DFT results

Crystal	Symmetry	System	lab value	Theory	Remark	Result
ZnPdLa₂O₆	R3̄, No. 148	-	-	DFT-PBEsol	-	harmonic mean of the directional hole effective masses 2.269 m₀
Hg₂PbTeSSe	P2₁, No. 4	-	-	DFT-PBEsol	-	harmonic mean of the directional hole effective masses 1.108 m₀; shear modulus (VRH average) 8.43 GPa; VRH-averaged elastic modulus E 22.82 GPa; Hill-averaged Poisson ratio 0.353; longitudinal wave velocity of the polycrystalline aggregate 2.202 km/s
Mg3ZnSe2Te2	Pmm2	-	-	r2SCAN+D4	doubtful	harmonic mean of the directional hole effective masses 0.446 m₀
Hg₂CdMg₃Se₆	C2/m, No. 12	-	-	HLE17	doubtful	harmonic mean of the directional hole effective masses 1.000 m₀
GaAl2BN4	P3m1	-	-	r2SCAN-L	-	harmonic mean of the directional hole effective masses 0.766 m₀
TiHf₃S₃Se₅	Pm, No. 6	2D sheet, thickness 1 layer	-	r2SCAN+rVV10	-	harmonic mean of the directional hole effective masses 0.185 m₀
GeZrO₃	R3m, No. 160	-	-	rSCAN	-	harmonic mean of the directional hole effective masses 1.533 m₀
Pb₃TeSeBr₂	P1̄, No. 2	-	-	DFT-r2SCAN	-	harmonic mean of the directional hole effective masses 0.397 m₀; enthalpy of mixing ΔH_mix from the C2/m end members Pb₃Te₂Br₂ and Pb₃Se₂Br₂ 9.164 meV atom⁻¹
monoclinic aluminum orthoniobate	-	+0.8% axial strain in the [010] direction	-	AM05	doubtful	harmonic mean of the directional hole effective masses 2.886 m₀
pyrite-type GeN2	Pa-3	-3% uniaxial strain along [111]	-	DFT (LDA)	-	harmonic mean of the directional hole effective masses 0.487 m₀
GaAl₃Se₆	Cm, No. 8	+1.5% (001) biaxial strain	-	MGGAC	-	harmonic mean of the directional hole effective masses 0.739 m₀
RbKCuAs	P21/m	-	-	DFT-HSE06	doubtful	harmonic mean of the directional hole effective masses 2.421 m₀
Ca₂BaSb₂	P3̄m1, No. 164	-	-	DFT-r2SCAN	-	harmonic mean of the directional hole effective masses 0.574 m₀; shear modulus (VRH average) 18.51 GPa; VRH-averaged elastic modulus E 46.53 GPa; elastic stiffness constant C11 56.69 GPa; elastic stiffness constant C12 24.94 GPa
3R-MoSe2	R3m	-1% uniaxial strain along [0001]	MoSe2 (phase not stated): hole mass 0.67 m_e (monolayer, spin-resolved, lighter of two spin-split valence bands)	LDA (VWN)	-	harmonic mean of the directional hole effective masses 0.984 m₀
MgGa2Te4	Aem2	-	-	AM05	-	harmonic mean of the directional hole effective masses 0.293 m₀
GaNaSe₂O₈	C2/m, No. 12	-	-	HLE16	doubtful	harmonic mean of the directional hole effective masses 2.607 m₀
Pb₆Se₅Te	C2/m, No. 12	-	-	DFT-PBEsol	doubtful: the gap is so narrow that the bands may be inverted	harmonic mean of the directional hole effective masses 0.097 m₀
CAuClSe	Cmcm, No. 63	-0.5% (010) biaxial strain	-	rVV10	-	harmonic mean of the directional hole effective masses 1.055 m₀; energy relative to the unstrained structure 0.085 meV atom⁻¹; mean in-plane stress (negative in compression) -0.097 GPa
Bi3SbP4S4	P1	-	-	optB88-vdW	-	harmonic mean of the directional hole effective masses 0.402 m₀
lithium indate	I4₁/amd, No. 141	-	-	DFT-PBEsol	-	harmonic mean of the directional hole effective masses 1.017 m₀
CdBeGeS₃O	P1, No. 1	-	-	DFT-HSE06	doubtful	harmonic mean of the directional hole effective masses 1.505 m₀
fcc argon	Fm3̄m, No. 225	+1.6% (111) biaxial strain	-	r2SCAN+D3(BJ)	doubtful	harmonic mean of the directional hole effective masses 2.867 m₀
C₄H₈N₂O₃	P2₁, No. 4	under 2 GPa	-	r2SCAN+D3(BJ)	-	harmonic mean of the directional hole effective masses 2.177 m₀
Zn₃Cd₂MgS₆	P3m1, No. 156	+2% (112̄0) biaxial strain	-	GLLB-SC	-	harmonic mean of the directional hole effective masses 0.661 m₀
Tl₂YLaS₄	P2/m, No. 10	-	-	DFT (LDA)	-	harmonic mean of the directional hole effective masses 0.311 m₀
21H-carborundum	P3m1, No. 156	+2% (0001) biaxial strain	unstrained SiC (alpha, wurtzite, P63mc): hole mass 1 m_e (300 K)	DFT-r2SCAN	-	harmonic mean of the directional hole effective masses 0.551 m₀; energy relative to the unstrained structure 15.33 meV atom⁻¹; mean in-plane stress (negative in compression) 11.42 GPa
Zn₂Ge₂P₃As	C2, No. 5	-	-	HSE12	-	harmonic mean of the directional hole effective masses 0.238 m₀
CH₄N₂Se	Pmc2₁, No. 26	+1.8% [100]/[001] shear strain	-	EV93	-	harmonic mean of the directional hole effective masses 1.337 m₀
ThSF₂	Pmmn, No. 59	-	-	SCAN	-	harmonic mean of the directional hole effective masses 0.610 m₀
BaNa₄As₂	R3̄m, No. 166	(101̄0) plane strained biaxially by +3%, remaining dimensions unchanged	-	DFT-r2SCAN	-	harmonic mean of the directional hole effective masses 0.362 m₀; energy relative to the unstrained structure 9.822 meV atom⁻¹; mean in-plane stress (negative in compression) 1.747 GPa
SnZnNa₂Se₄	I4̄2m, No. 121	-	-	TASK	-	harmonic mean of the directional hole effective masses 1.490 m₀
Mg4SnSe5	Immm	-	-	optB88-vdW	doubtful	harmonic mean of the directional hole effective masses 0.254 m₀